DFT-PBE run on Sr2Fe2OS2F2 (space group I4/mmm) (remark: other calculations of this phase find no net moment) finished: net magnetic moment = 7.81 μB/formula unit